DFT results

| formula | space group | functional | result |
|---|---|---|---|
| W₄Si₈N₁₆Se₃ | P-1, no. 2 | r²SCAN+rVV10 | unit-cell volume (62 atoms) 811.6 Å³; volume per atom 13.09 Å³ |
| Au₃Ag₃Sn₂ intermetallic | Pm, no. 6 | GGA-PBEsol | unit-cell volume (Z = 1) 150.6 Å³ |
| La₂YNbO₇ (lanthanum yttrium niobium oxide) | Ama2, no. 40 | GGA-PBE | unit-cell volume (Z = 4) 638.1 Å³ |
| Zr₂N₂O | C2/m, no. 12 | MACE-MPA-0 (machine-learned potential) | unit-cell volume (20 atoms) 284.8 Å³ |
| Ga₃AlSb₄ (gallium aluminum antimonide) | Cc, no. 9 | PET-OMat-S (machine-learned potential) | unit-cell volume 963.1 Å³; number of formula units Z 4 |
| CdZrO₃ (cadmium zirconium oxide) | R3c, no. 161 | r²SCAN+rVV10 | unit-cell volume (hexagonal axes) 386.4 Å³; number of formula units Z 6 |
| Ta₅Nb₃ intermetallic | Im-3m, no. 229 | r²SCAN-L | unit-cell volume 291.2 Å³; number of atoms in the cell 16; volume per atom 18.20 Å³ |
| NaVSb₂ (sodium vanadium antimonide) | P-6m2, no. 187 | GGA-PBEsol | unit-cell volume 278.9 Å³; number of atoms in the cell 12; volume per atom 23.24 Å³ |
| Sr₂ScNbO₆ (strontium scandium niobium oxide) | Amm2, no. 38 | WC | unit-cell volume 265.4 Å³; number of formula units Z 2 |
| Mg₂SbAsSe₆ | R3, no. 146 | PET-OMAD-S+D3(BJ) (machine-learned potential) | unit-cell volume (hexagonal axes, 30 atoms) 697.2 Å³; volume per atom 23.24 Å³ |
| LaAuSbS | R-3m, no. 166 | r²SCAN+rVV10 | unit-cell volume (hexagonal axes, 24 atoms) 639.1 Å³; volume per atom 26.63 Å³ |
| AlB2-type HfB₂ | - | GGA-PBE | unit-cell volume 29.90 Å³; number of atoms in the cell 3; volume per atom 9.967 Å³ |